First-principles data

r2SCAN run on cubic Cr4 Ge1 Mn1 Se8 (F4̄3m) finished: unit-cell volume (Z = 4) = 1245 Å³, volume per atom = 22.23 Å³
PET-OMat-S (machine-learned potential) run on monoclinic Co2 Ge1 Si1 (P2₁) finished: conventional cell volume = 93.36 Å³, number of atoms in the cell = 8
HSE06 run on tetragonal As4 B1 Ga3 (P4̄m2) finished: cell volume V = 163.0 Å³, number of atoms in the cell = 8
RPBE run on orthorhombic BaBr₂ (Pnma) finished: conventional cell volume = 469.9 Å³, number of formula units Z = 4
vdW-DF3-opt2 run on TaIrRhAl (I-4m2) finished: cell volume V (Z = 2) = 119.3 Å³
HSE06 run on monoclinic Ba2 Li3 N4 Nb1 (C2/c) finished: conventional cell volume (40 atoms) = 608.2 Å³, volume per atom = 15.21 Å³
SevenNet-l3i5 (machine-learned potential) run on rhombohedral La1 P1 Se1 Sr1 (R3m) finished: cell volume V (hexagonal axes, 12 atoms) = 356.3 Å³
r2SCAN run on LiDy2VO6 (Pm) finished: unit cell volume (10 atoms) = 126.7 Å³, volume per atom = 12.67 Å³
PBE run on monoclinic Ge1 O8 Si2 Zr1 (P2/m) finished: unit cell volume (Z = 1) = 116.6 Å³, volume per atom = 9.715 Å³
LDA run on CoCuAl6 (P-6m2) finished: cell volume V = 112.3 Å³, number of atoms in the cell = 8
AM05 run on cubic Li1 Pb1 Pd2 (Fm3̄m) finished: unit-cell volume (Z = 4) = 258.7 Å³
SCAN run on ThSi2-type BaGe2 (I41/amd) finished: conventional cell volume (Z = 4) = 337.1 Å³, volume per atom = 28.09 Å³
WC run on tetragonal Al1 In3 P4 (P4̄m2) finished: cell volume V (8 atoms) = 191.7 Å³
r2SCAN run on tetragonal Al1 Ca2 La1 N1 (P4/mmm) finished: cell volume V (Z = 1) = 122.5 Å³, volume per atom = 24.50 Å³
HSE06 run on orthorhombic P1 V1 (Cmcm) finished: cell volume V = 98.19 Å³, number of atoms in the cell = 8, volume per atom = 12.27 Å³
AM05 run on tetragonal Co3 Fe4 Pt1 (P4/mmm) finished: unit cell volume = 92.51 Å³, number of formula units Z = 1
HSE06 run on Ag7Cu (Cmmm) finished: volume of the unit cell = 272.6 Å³, number of atoms in the cell = 16
r2SCAN+U run on Fr2RaU2O7 (I4/mmm) finished: cell volume = 479.8 Å³, number of atoms in the cell = 24
r2SCAN+SOC run on TaPd2Cu (P4/mmm) finished: unit cell volume = 58.72 Å³, number of formula units Z = 1, volume per atom = 14.68 Å³
LDA run on Sn2GeSi3N8 (Cc) finished: conventional cell volume = 690.1 Å³, number of formula units Z = 4, volume per atom = 12.32 Å³
r2SCAN run on monoclinic P1 Sb1 Sc4 Te2 (P2/m) finished: cell volume = 190.2 Å³, number of formula units Z = 1, volume per atom = 23.78 Å³
PET-OMat-S (machine-learned potential) run on monoclinic Cu1 Li2 Ni1 O4 (P2/m) finished: conventional cell volume = 71.32 Å³, number of atoms in the cell = 8, volume per atom = 8.915 Å³
PBE run on rhombohedral C1 Si1 (R3̄m) finished: conventional cell volume (hexagonal axes, Z = 6) = 133.5 Å³
LDA run on tetragonal Cu1 Hf1 Rh2 (P4/mmm) finished: cell volume (Z = 1) = 56.20 Å³, volume per atom = 14.05 Å³
r2SCANh run on tetragonal O2 Ti1 (I4̄2d) finished: unit cell volume = 562.7 Å³, number of atoms in the cell = 36, volume per atom = 15.63 Å³
r2SCAN run on Ba2Si3O8 (C2/m) finished: unit cell volume (Z = 2) = 352.8 Å³
PBEsol run on tetragonal Au2 Ca1 Mg1 (P4/mmm) finished: unit cell volume = 80.39 Å³, number of formula units Z = 1, volume per atom = 20.10 Å³
r2SCAN run on monoclinic Ge2 O6 Sn1 (C2/c) finished: unit cell volume = 478.4 Å³, number of atoms in the cell = 36, volume per atom = 13.29 Å³
optB88-vdW run on orthorhombic Se1 Sn3 Te2 (Immm) finished: volume of the conventional unit cell = 386.3 Å³, number of formula units Z = 2, volume per atom = 32.19 Å³
PBEsol run on orthorhombic Au3 Ba1 Ga3 Sr2 Zn6 (Fmm2) finished: volume of the unit cell = 1241 Å³, number of formula units Z = 4
PBEsol run on hexagonal Hf1 Ni1 Sn1 (P6₃/mmc) finished: cell volume V = 102.3 Å³, number of atoms in the cell = 6
HSE06 run on monoclinic Ag1 Bi1 O2 (C2/m) finished: unit cell volume = 305.5 Å³, number of formula units Z = 4